First-principles data

Within r²SCAN, ScAg2Zn9 [R-3m] is found to have a convex hull distance ΔE_hull of 25 meV atom⁻¹, an energy of cohesion of 2.07 eV atom⁻¹, a total density of states (TDOS) at EF of 0.22 per eV per atom, a Sommerfeld constant without mass enhancement of 6.1 mJ/(mol K²) and a density of 7.69 g/cm3.
K₃Ag₂PbCl₉ [P3̄m1, #164] was studied in r²SCAN+rVV10, where its convex hull distance ΔE_hull equals 58 meV atom⁻¹, its energy of cohesion equals 3.03 eV atom⁻¹, its total density of states (TDOS) at EF equals 0.34 per eV per atom, its Sommerfeld constant without mass enhancement equals 12.0 mJ/(mol K²), its density equals 3.40 g/cm3 and its formation enthalpy with spin-orbit coupling equals -1.411 eV atom⁻¹.
Ag2AuSnTe4 [I-42m] was studied in r²SCAN+rVV10, where its convex hull distance ΔE_hull equals 75 meV atom⁻¹, its energy of cohesion equals 3.02 eV atom⁻¹, its total density of states (TDOS) at EF equals 0.46 per eV per atom, its Sommerfeld constant without mass enhancement equals 8.72 mJ/(mol K²), its density equals 6.80 g/cm3 and its formation enthalpy with spin-orbit coupling equals -0.067 eV atom⁻¹.
Within r²SCAN+rVV10, Ba₅Au₂O₂ [C2/m, #12] is found to have a convex hull distance ΔE_hull of 83 meV atom⁻¹, an energy of cohesion of 4.24 eV atom⁻¹, a total density of states (TDOS) at EF of 0.48 per eV per atom, a Sommerfeld constant without mass enhancement of 10.17 mJ/(mol K²), a density of 6.65 g/cm3 and a formation enthalpy with spin-orbit coupling of -1.524 eV atom⁻¹.
Within r²SCAN, ScZrTi [Cmcm] is found to have a convex hull distance ΔE_hull of 78 meV atom⁻¹, an energy of cohesion of 4.73 eV atom⁻¹, a total density of states (TDOS) at EF of 1.03 per eV per atom, a Sommerfeld constant without mass enhancement of 7.29 mJ/(mol K²) and a density of 4.65 g/cm3.
Within r²SCAN, Sr8CrRh3O16 [I-42m] is found to have a convex hull distance ΔE_hull of 5 meV atom⁻¹, an energy of cohesion of 5.21 eV atom⁻¹, a total density of states (TDOS) at EF of 0.37 per eV per atom, a Sommerfeld constant without mass enhancement of 24.4 mJ/(mol K²) and a density of 5.81 g/cm3.
Within r²SCAN, PrOsPO [P4/nmm, #129] (remark: 4f levels left out) is found to have a convex hull distance ΔE_hull of 0.0 meV atom⁻¹, a total density of states (TDOS) at EF of 0.18 per eV per atom, a Sommerfeld constant without mass enhancement of 1.72 mJ/(mol K²), a density of 9.14 g/cm3 and a formation enthalpy with spin-orbit coupling of -1.980 eV atom⁻¹.
Mg7In [P-6m2] was studied in r²SCAN, where its convex hull distance ΔE_hull equals 7 meV atom⁻¹, its energy of cohesion equals 1.85 eV atom⁻¹, its total density of states (TDOS) at EF equals 0.36 per eV per atom, its Sommerfeld constant without mass enhancement equals 6.88 mJ/(mol K²) and its density equals 2.64 g/cm3.
Within r²SCAN, Nb₄Co₂N [Fd3̄m, #227] is found to have a convex hull distance ΔE_hull of 0.0 meV atom⁻¹, an energy of cohesion of 6.24 eV atom⁻¹, a total density of states (TDOS) at EF of 0.57 per eV per atom, a Sommerfeld constant without mass enhancement of 9.45 mJ/(mol K²) and a density of 8.57 g/cm3.
Within r²SCAN, SrMg₃Zn₃ [P6₃/m, #176] is found to have a convex hull distance ΔE_hull of 98 meV atom⁻¹, an energy of cohesion of 1.69 eV atom⁻¹, a total density of states (TDOS) at EF of 0.52 per eV per atom, a Sommerfeld constant without mass enhancement of 8.54 mJ/(mol K²) and a density of 3.83 g/cm3.
Ca₈Mn₆Ti₂O₂₃ [Pmm2, #25] was studied in r²SCAN+U, where its convex hull distance ΔE_hull equals 76 meV atom⁻¹, its total density of states (TDOS) at EF equals 0.03 per eV per atom, its Sommerfeld constant without mass enhancement equals 3.1 mJ/(mol K²) and its density equals 4.28 g/cm3.
Ti₂CTe [R3m, #160] was studied in r²SCAN, where its convex hull distance ΔE_hull equals 126 meV atom⁻¹, its energy of cohesion equals 5.61 eV atom⁻¹, its total density of states (TDOS) at EF equals 0.23 per eV per atom, its Sommerfeld constant without mass enhancement equals 2.16 mJ/(mol K²), its density equals 6.47 g/cm3 and its formation enthalpy with spin-orbit coupling equals -0.796 eV atom⁻¹.
Ca2MgCu4Ga3 [P-4m2] was studied in r²SCAN, where its convex hull distance ΔE_hull equals 62 meV atom⁻¹, its energy of cohesion equals 3.28 eV atom⁻¹, its total density of states (TDOS) at EF equals 0.45 per eV per atom, its Sommerfeld constant without mass enhancement equals 10.7 mJ/(mol K²) and its density equals 5.22 g/cm3.
La₃CuAg₂ [P4/mmm, #123] was studied in r²SCAN, where its convex hull distance ΔE_hull equals 24 meV atom⁻¹, its energy of cohesion equals 3.78 eV atom⁻¹, its total density of states (TDOS) at EF equals 0.77 per eV per atom, its Sommerfeld constant without mass enhancement equals 10.86 mJ/(mol K²) and its density equals 7.25 g/cm3.
Within r²SCAN+rVV10, SrPt₄Bi₁₂ [Im3̄, #204] is found to have a convex hull distance ΔE_hull of 45 meV atom⁻¹, an energy of cohesion of 3.63 eV atom⁻¹, a total density of states (TDOS) at EF of 0.51 per eV per atom, a Sommerfeld constant without mass enhancement of 20.4 mJ/(mol K²), a density of 11.45 g/cm3 and a formation enthalpy with spin-orbit coupling of -0.204 eV atom⁻¹.
Within r²SCAN, Zr₂Ti₃Co₂ [C2/m, #12] is found to have a convex hull distance ΔE_hull of 106 meV atom⁻¹, an energy of cohesion of 5.11 eV atom⁻¹, a total density of states (TDOS) at EF of 1.01 per eV per atom, a Sommerfeld constant without mass enhancement of 16.59 mJ/(mol K²) and a density of 6.31 g/cm3.